First-principles data

Formula & Symmetry & Functional & Average volume per atom [Å^3/atom] \\
\hline
tetragonal AlPSe$_{4}$ & P-42c & r2SCAN+rVV10 & 27.5 \\